First-principles data

Task: estimate the MACE-MPA-0 (machine-learned potential) result for NaInO2 in R3m.
Answer: volume of the unit cell (hexagonal axes, 12 atoms) 158.7 Å³

Task: estimate the r2SCAN+rVV10 result for Sr2Si5N8 in Pmn2_1.
Answer: unit cell volume 361.8 Å³ and number of formula units Z 2

Q: What does SevenNet-l3i5 (machine-learned potential) give for Nb4InC2S in P-6m2?
A: The cell volume (8 atoms) is 119.9 Å³.

Q: What does r2SCAN meta-GGA give for Mg2Pt3In in Cmmm?
A: The unit cell volume is 194.0 Å³ and the number of atoms in the cell is 12.

Q: What does BEEF-vdW give for Mo2Si in P4/nmm?
A: The volume of the conventional unit cell is 90.87 Å³ and the number of formula units Z is 2.

Q: What does r2SCAN+U+rVV10 give for K3Tl3VBr8 in R-3m?
A: The unit cell volume (hexagonal axes, Z = 3) is 1638 Å³ and the volume per atom is 36.39 Å³.

Q: What does PBEsol+D3(BJ) give for Ag6SbPS6 in R3?
A: The unit cell volume (hexagonal axes, 42 atoms) is 788.0 Å³.

Task: estimate the MACE-MPA-0 (machine-learned potential) result for Sr2As2O2Se3 in C2/m.
Answer: unit cell volume 414.3 Å³ and number of atoms in the cell 18

Q: What does r2SCAN meta-GGA give for ordered CuGa0.5Al1.5 in P-4m2?
A: The unit cell volume (6 atoms) is 94.02 Å³.

Q: What does DFT (PBEsol) give for BaCa2F6 in P-3m1?
A: The conventional cell volume (9 atoms) is 138.0 Å³.

Q: What does DFT (PBEsol) give for NbRh2 in Cmmm?
A: The volume of the unit cell is 175.9 Å³ and the number of formula units Z is 4.

Task: estimate the revTPSS result for TiNbC2 in P4/mmm.
Answer: unit-cell volume (Z = 1) 42.63 Å³ and volume per atom 10.66 Å³

Q: What does DFT (PBE) give for MnZnH4 in Cmmm?
A: The unit cell volume is 96.93 Å³, the number of atoms in the cell is 12 and the volume per atom is 8.077 Å³.

Q: What does r2SCAN meta-GGA give for LiRuSc2 in Fm-3m?
A: The cell volume V (Z = 4) is 277.2 Å³ and the volume per atom is 17.33 Å³.

Q: What does DFT (PBE) give for NaSbO2 in I-4?
A: The cell volume V (32 atoms) is 734.7 Å³.

Q: What does DFT (PBE) give for ordered MgS0.25Se0.25Te0.5 in R3m?
A: The unit cell volume (hexagonal axes) is 706.4 Å³ and the number of atoms in the cell is 24.

Q: What does r2SCAN meta-GGA give for LaPd6Si3 in P2_1/m?
A: The unit cell volume (Z = 2) is 335.6 Å³ and the volume per atom is 16.78 Å³.

Task: estimate the r2SCAN+rVV10 result for CdMnGa4S8 in P-4.
Answer: unit cell volume (14 atoms) 306.7 Å³

Q: What does optB88-vdW give for Ni3Sn2Sb2 in C2/m?
A: The unit cell volume is 268.7 Å³, the number of atoms in the cell is 14 and the volume per atom is 19.19 Å³.

Task: estimate the r2SCAN meta-GGA result for Zr2OsPd2Tl2 in I4/mmm.
Answer: unit-cell volume 280.3 Å³, number of formula units Z 2 and volume per atom 20.02 Å³

Q: What does SCAN give for HfMoSi2 in Pmm2?
A: The volume of the conventional unit cell (4 atoms) is 63.15 Å³.

Task: estimate the r2SCAN+D3(BJ) result for 2H-WS2 in P63/mmc.
Answer: volume of the unit cell (Z = 2) 107.8 Å³ and volume per atom 17.96 Å³

Q: What does PET-OMat-S (machine-learned potential) give for ZrCdNAs in R-3m?
A: The unit-cell volume (hexagonal axes) is 436.8 Å³ and the number of formula units Z is 6.

Task: estimate the r2SCAN+U result for CrOF in P4_2/m.
Answer: volume of the unit cell (Z = 4) 126.6 Å³ and volume per atom 10.55 Å³

Task: estimate the r2SCAN+rVV10 result for TaOCl2 in C2/m.
Answer: unit-cell volume 318.2 Å³ and number of atoms in the cell 16

Task: estimate the HSE06 hybrid DFT result for V2FeIr9 in P4/mmm (remark: not the ground state).
Answer: unit-cell volume 164.3 Å³, number of atoms in the cell 12 and volume per atom 13.69 Å³

Task: estimate the r2SCAN meta-GGA result for NbNiB2 in Pnma.
Answer: conventional cell volume (16 atoms) 153.0 Å³

Q: What does r2SCAN+rVV10 give for Ti3C2O2 in R-3m?
A: The cell volume (hexagonal axes, Z = 3) is 225.8 Å³ and the volume per atom is 10.75 Å³.

Task: estimate the r2SCAN meta-GGA result for CaNi2In9 in P6/mmm.
Answer: unit cell volume (12 atoms) 279.5 Å³

Task: estimate the MACE-MPA-0 (machine-learned potential) result for In4Ga2NSb5 in P3m1.
Answer: unit cell volume 368.1 Å³ and number of atoms in the cell 12

Task: estimate the AM05 result for BaO6Br2 in C2/c.
Answer: unit cell volume 618.4 Å³ and number of atoms in the cell 36

Task: estimate the SOGGA result for K3TaS4 in P-43m.
Answer: cell volume V (Z = 1) 450.8 Å³